First-principles data

## PdLa2S3 in No. 15, n-type carriers
r2SCAN + SOC results
Seebeck coefficient S at T = 600 K and doping concentration 1e+18 cm⁻³: -463 μV/K
Seebeck coefficient S at T = 600 K and doping concentration 1e+19 cm⁻³: -269 μV/K
Seebeck coefficient S at T = 600 K and doping concentration 1e+20 cm⁻³: -107 μV/K
Seebeck coefficient S at T = 600 K and doping concentration 1e+21 cm⁻³: -55 μV/K

## Hf3PtC in Cmcm
r2SCAN meta-GGA results
N(EF): 0.47 per eV per atom

## TaMgLaSrO6 in No. 7
r2SCAN meta-GGA results
highest linear electro-optical (Pockels) coefficient: 5.55 pm/V
(n³r)_max: 46.7 pm/V
highest n³r normalized by the relative permittivity in the field direction: 1.85 pm/V

## C11H14O3 in P1
r2SCAN+rVV10 results
electron band mass: 1.90 mₑ

## amorphous Ga35.6Al4.4O60
r2SCAN with HSE06's shift results
remark: a learned potential made the glass
n (λ = 633 nm): 1.865

## ordered Ge0.5Si0.5B3 in No. 74
r2SCAN meta-GGA results
volume: 10 Å³ per atom

## Au3Pt2La in No. 191
r2SCAN meta-GGA results
Au 5d orbital occupancy per atom: 9.6
occupied Au 5d band centre relative to EF: -4.83 eV

## CrK2H2F8 in No. 14
r2SCAN+U results
K 3p orbital occupancy per atom: 6.0
centroid of the occupied K 3p PDOS (E_VBM = 0): -10.20 eV
Cr 3d orbital occupancy per atom: 3.7
centroid of the occupied Cr 3d PDOS (E_VBM = 0): -3.14 eV
H 1s orbital occupancy per atom: 0.3
centroid of the occupied H 1s PDOS (E_VBM = 0): -6.48 eV

## NbFeMn2O6 in No. 146
r2SCAN+U and HSE06 results
remark: signs depend on the cell's orientation
piezo constant e11: -0.10 C/m²
piezo constant e14: 0.23 C/m²
piezo constant e15: 1.42 C/m²
piezo constant e22: 0.76 C/m²
piezo constant e31: 0.97 C/m²
piezo constant e33: 2.66 C/m²

## ZnK2SiO4 in No. 29
r2SCAN meta-GGA results
C44: 48.5 GPa
C55: 43.7 GPa
C66: 19.1 GPa

## trigonal Ta2C(10-10) on a fcc Cu(111) substrate, fit 4
r2SCAN+rVV10 results
work per unit area to separate the interface into two free surfaces: 4.10 J m⁻²
minimum distance across the interface d_min: 2.43 Å
contact potential difference Φ(Ta2C) − Φ(Cu): -0.653 eV

## Mg0.1Cd0.9CN2 in No. 166, random substitutional alloy
r2SCAN meta-GGA results
ΔE_mix: 2.4 meV atom⁻¹
interaction parameter of mixing Ω_mix: 0.108 eV per shared site
density: 4.60 g/cm3
excess volume relative to Vegard's law: 0.0 %

## ZnMg2CdS4 in No. 156, P3m1 configuration, 30% heteroatomic pairs
r2SCAN meta-GGA results
ΔHf: -1.3 eV per atom

## ordered Hf0.25Zr0.75Co2 in No. 160
r2SCAN meta-GGA results
bare plasma frequency ωpl: 2.99 eV
root mean square (RMS) electron velocity on the Fermi surface: 2.94 ×10⁵ m/s
electrical resistivity times electron MFP: 17.6 ×10⁻¹⁶ Ω m²
lowest free-carrier plasma energy: 2.93 eV
maximum plasma frequency: 3.02 eV
figure of merit ρλ along the optimal transport axis: 17.3 ×10⁻¹⁶ Ω m²

## Ga5PtRu4 in No. 123
r2SCAN meta-GGA results
Ru 4d PDOS at EF (states/eV/Ru atom): 1.24
Pt 5d PDOS at EF (states/eV/Pt atom): 0.31
Ga 4s PDOS at EF (states/eV/Ga atom): 0.029
Ga 4p PDOS at EF (states/eV/Ga atom): 0.13

## BeCaSiO4 in No. 8
r2SCAN meta-GGA results
electron band mass: 0.56 mₑ

## ScAlN2 in Pmc21, O on N's site, site 2b at 0.5 0.36 0.1
r2SCAN with HSE06 band edges results
free-to-bound emission linewidth at 300 K (hole capture in charge state 0): 0.56 eV

## silicon monoselenide (SiSe) in No. 36
HSE06 + SOC results
σ/τ (undoped, 600 K): 0.00036 ×10¹⁸ per Ω m s
σ/τ (undoped, 900 K): 0.017 ×10¹⁸ per Ω m s

## NpFe2CaO6 in No. 1
r2SCAN+U shifted to the HSE06 gap results
real part of the refractive index at 589 nm with the electric field 32° off the a axis: 1.89
index of refraction at 589 nm for light polarized 44° from the c-axis: 2.40
refractive index at 589 nm in a direction 13° from the b axis: 2.61

## GeBi2Te4 in No. 166, under biaxial strain of -1% in the (10-10) plane
rVV10 results
calculated direct gap Eg,dir: 0.445 eV
measured: unstrained GeBi2Te4 (R-3m): band gap = 0.18 eV

## Ga2MgGeO6 in No. 15
r2SCAN + SOC results
magnitude of the valence-band spin splitting: 0.00 meV
k-linear spin-splitting coefficient of the valence band: 0.00 eV Å
conduction-band spin splitting Δc: 0.00 meV
linear spin-splitting coefficient of the conduction band: 0.00 eV Å

## CdCu2GeTeS3 in No. 8, N_S center, 2a (0.88, 0, 0.73)
r2SCAN with HSE06 band edges results
unpaired electron count at charge 0: 1
unpaired electron count at charge -1: 0.00

## ScLiS2 in No. 166, n-type carriers
r2SCAN + SOC results
Seebeck coefficient S at T = 900 K and doping concentration 1e+18 cm⁻³: -703 μV/K
Seebeck coefficient S at T = 900 K and doping concentration 1e+19 cm⁻³: -505 μV/K
Seebeck coefficient S at T = 900 K and doping concentration 1e+20 cm⁻³: -309 μV/K
Seebeck coefficient S at T = 900 K and doping concentration 1e+21 cm⁻³: -136 μV/K

## YPt2/BAs(001) stack
r2SCAN with HSE06 band edges results
remark: this method failed its lab check
Ec − EF at the interface: 1.13 eV
EF − Ev at the interface: 0.63 eV